| Formula | Space group | Functional | Unit-cell volume [Å³] | Number of formula units Z |
|---|---|---|---|---|
| Co₅Fe₄Pd₄ | I4/m | GGA-PBEsol | 316.2 | 2 |